Calculated properties

1. I2 Sr2 Te1 in No. 166: HSE06+D3 atomic volume 43 Å^3/atom